Simulation summary

Calculations on Ti6CoSe2 (P-62m) with SCAN (remark: doubtful: it includes the strain energy of another functional's geometry) yield an E<sub>form</sub> of -0.73 eV/atom.